Computed values

Cs$_2$LiErBr$_6$ (R-3m) was studied in HSE (remark: 4f levels left out), where its calculated bandgap equals 5.5 eV.